r2SCAN+rVV10 with HSE06 band edges gives a Zn vacancy defect (Vac$_\text{Zn}$) in rhombohedral ordered Cd$_{0.5}$Zn$_{0.5}$Se in R3m (in the growth that favours it most) a defect formation energy at mid-gap of 1.26 eV.